Computed values

Calculations on rhombohedral InCdPS (space group R3m) with DFT-r2SCAN yield a conventional cell volume (hexagonal axes) of 307.2 Å³, a number of formula units Z of 3 and a volume per atom of 25.60 Å³.

With DFT-r2SCAN, we obtain for cubic GaIn2LiF6 (space group Fm-3m) a volume of the conventional unit cell of 549.2 Å³ and a number of formula units Z of 4.

With PET-OMat-S (machine-learned potential), we obtain for hexagonal MnSc6As2 (space group P-62m) a cell volume V (9 atoms) of 180.5 Å³.

Calculations on corundum-type Ta2Mg4O9 with r2SCANh yield a unit-cell volume (30 atoms) of 320.7 Å³.

Calculations on cubic ordered BaTe0.75Se0.25 (space group Pm-3m) with PET-OMAD-S (machine-learned potential) yield a unit cell volume (8 atoms) of 322.8 Å³.

Calculations on CdGaAsS (space group R3m) with r2SCAN+rVV10 yield a cell volume (hexagonal axes) of 283.4 Å³, a number of formula units Z of 3 and a volume per atom of 23.62 Å³.

With DFT-r2SCAN, we obtain for rhombohedral Au3RbSi (space group R3m) a volume of the conventional unit cell (hexagonal axes) of 351.6 Å³ and a number of atoms in the cell of 15.

Calculations on rhombohedral Hf3Te2Se (space group R32) with vdW-DF3-opt2 yield a unit-cell volume (hexagonal axes, Z = 3) of 393.6 Å³ and a volume per atom of 21.87 Å³.